First-principles data

Crystal	Symmetry	Case	Functional	Calculated first bright exciton energy (based on the G0W0 gap) [eV]
Mg2GeS2Cl2	P21/m, No. 11	gap: G0W0	the Bethe-Salpeter equation (on r2SCAN's bands, from G0W0's gap)	2.51
K2HfSe3	P-31m	gap: G0W0	the Bethe-Salpeter equation (on r2SCAN's bands, from G0W0's gap)	2.96
RbNbB6O12	R-3c	gap: G0W0	the Bethe-Salpeter equation (on r2SCAN's bands, from G0W0's gap)	5.17
Nb2K2Rb2O7	P-3m1, No. 164	gap: G0W0	the Bethe-Salpeter equation (on r2SCAN's bands, from G0W0's gap)	4.69
MgAgF5	C2/c, No. 15	gap: G0W0	the Bethe-Salpeter equation (on r2SCAN's bands, from G0W0's gap)	3.75
SnB4O7	Pmn21	gap: G0W0	the Bethe-Salpeter equation (on r2SCAN's bands, from G0W0's gap)	6.15
TaCsB6O12	R-3c, No. 167	gap: G0W0	the Bethe-Salpeter equation (on r2SCAN's bands, from G0W0's gap)	5.81
PNO4	P21/c	gap: G0W0	the Bethe-Salpeter equation (on r2SCAN's bands, from G0W0's gap)	2.98
Cs2AlBO8H8	P4/n, No. 85	gap: G0W0	the Bethe-Salpeter equation (on r2SCAN's bands, from G0W0's gap)	7.73
TiAs2O7	C2	gap: G0W0	the Bethe-Salpeter equation (on r2SCAN's bands, from G0W0's gap)	4.33
In2Si2O7	C2/m	gap: G0W0	the Bethe-Salpeter equation (on r2SCAN's bands, from G0W0's gap)	5.35
WMgO4	C2/m, No. 12	gap: G0W0	the Bethe-Salpeter equation (on r2SCAN's bands, from G0W0's gap)	5.54
RbHSO4	P1	gap: G0W0	the Bethe-Salpeter equation (on r2SCAN's bands, from G0W0's gap)	8.23
NaMgBeF5	C2/c	gap: G0W0	the Bethe-Salpeter equation (on r2SCAN's bands, from G0W0's gap)	11.04
Na3POS3	Cmc21, No. 36	gap: G0W0	the Bethe-Salpeter equation (on r2SCAN's bands, from G0W0's gap)	4.43
Na2W2O7	Cmce	gap: G0W0	the Bethe-Salpeter equation (on r2SCAN's bands, from G0W0's gap)	4.64